- CsTiO6Br in P312, on the lattice of CsTiO6I: r²SCAN+D3(BJ) min. optical phonon freq. at Γ (imag. as negative) 55.42 cm^-1, average high-frequency dielectric constant 3.744, orientationally averaged refractive index in the long-wavelength limit 1.935
- Ba9S2Br14 in P-3: r²SCAN+rVV10 energy above the convex hull 58 meV per atom, cohesive energy per atom 4.36 eV per atom, theoretical density 4.08 g/cm³